Simulation summary

| crystal | space group | case | method | result |
|---|---|---|---|---|
| Ru2MnGe | Fm-3m | - | r²SCAN | spin polarisation of the current, negative for the minority spin 0.0 %; lowest plasma frequency of any direction 3.77 eV; highest plasma frequency of any direction 3.77 eV; resistivity times mean free path 13.7 10⁻¹⁶ Ω m²; resistivity times mean free path, along the best axis 13.7 10⁻¹⁶ Ω m²; resistivity times mean free path, along the worst axis 13.7 10⁻¹⁶ Ω m² |
| Cs$_2$Tl$_2$V$_2$O$_7$ | P-3m1 | - | r²SCAN | density 5.56 g/cm³; energy above competing phases -27 meV/atom; cohesive energy 4.88 eV/atom |
| alpha-BeSO$_4$ | - | - | GGA-PBEsol | mean electron mass 0.61 m_e |
| SrRh$_3$Si$_2$ | Imma | - | r²SCAN | density 7.61 g/cm³; cohesive energy 5.53 eV/atom; states at Fermi level 0.338 per eV per atom |
| LiYMo$_2$O$_8$ | I-4 | - | r2SCAN+U | net moment 0.0 μB/atom |
| AlB2-type YB2 | P6/mmm | at 12 GPa | GGA-PBEsol | change in volume -5.998 % |
| SrMgS2 | P63mc | - | r2SCAN+rVV10 | calculated band gap 3.1 eV |
| YFe$_8$Co$_4$ | I4/mmm | - | r²SCAN | largest atomic moment 2.92 μB; magnetisation 1.98 T; size of the spin polarisation at Fermi level 53 %; lead of parallel spins over the best other order 242 meV per magnetic atom |
| Y$_2$PdSi$_3$ | P6/mmm | - | r²SCAN | net moment 0.0 μB/atom |
| ScCu$_4$Be | R3m | - | r²SCAN | density 6.84 g/cm³; cohesive energy 4.11 eV/atom; states at Fermi level 0.40 per eV per atom |
| ordered Ta$_{0.8}$Nb$_{0.2}$C | R-3m | - | r²SCAN | volume 11 Å³/atom |
| CsSnBr2Cl | Pmc21 | - | r2SCAN+rVV10 | density-of-states mass of the electrons 0.46 mₑ; electron mass in the lightest direction 0.08 mₑ; electron mass in the heaviest direction 1.19 mₑ; electrons' distance to the next band at their edge 0.38 eV; density-of-states mass of the holes 0.15 mₑ; hole mass in the lightest direction 0.10 mₑ |
| AlVO3 | R32 | - | GGA-PBE | density 4.42 g/cm³; cohesive energy 6.19 eV/atom; states at Fermi level 0.66 per eV per atom |
| Tl$_4$V$_2$O$_7$ | P-3m1 | - | r2SCAN+rVV10 | density-of-states mass of the electrons 3.66 mₑ; electron mass in the lightest direction 1.25 mₑ; electron mass in the heaviest direction 9.80 mₑ; electrons' distance to the next band at their edge 0.00 eV; density-of-states mass of the holes 0.69 mₑ; hole mass in the lightest direction 0.55 mₑ |
| Tl$_2$Cu$_2$SnSe$_4$ | Ibam | - | HSE06 | calculated least direct gap 0.90 eV |
| CaYSi$_2$ | Amm2 | - | GGA-PBEsol | resistivity at 300 K of a square wire 8 nm wide 21.4 μΩ cm |
| CoPO3F | P63mc | - | r2SCAN+rVV10 | largest atomic moment 2.61 μB; magnetisation 0.00 T |
| rucklidgeite (PbBi$_2$Te$_4$) | - | - | r2SCAN, of the electrons alone, at long wavelengths | birefringence 0.657; refractive index 4.990 |
| SnSSe | P3m1 | two-dimensional (2D) nanosheet, 1 layer thick | revTPSS | calculated smallest direct gap 1.482 eV |
| Rh | Fm-3m | - | LDA | density of states within about 0.4 eV of the Fermi level 1.311 states/eV per atom |
| Ba$_7$NiIn$_2$ | Imm2 | - | r²SCAN | volume 51 Å³/atom |
| Ba$_2$Pd | P6$_3$/mmc | - | a learned potential, on a structure that the potential relaxed and DFT didn't | volume by a learned potential, on a structure that it relaxed and DFT didn't 34.29 Å³ per atom; formation energy by a learned potential, on a structure that it relaxed and DFT didn't -0.229 eV per atom; energy above rivals by a learned potential, on a structure that it relaxed and DFT didn't 196 meV per atom |
| Lu$_2$Ir$_2$Al | Immm | - | GGA-PBEsol | lowest plasma frequency of any direction 2.84 eV; highest plasma frequency of any direction 5.18 eV; root-mean-square Fermi velocity 5.00 10⁵ m/s; resistivity times mean free path 18.2 10⁻¹⁶ Ω m²; resistivity times mean free path, along the best axis 11.0 10⁻¹⁶ Ω m²; resistivity times mean free path, along the worst axis 28.1 10⁻¹⁶ Ω m² |
| LuFe$_2$B$_6$ | Immm | - | r²SCAN | bulk modulus 216 GPa |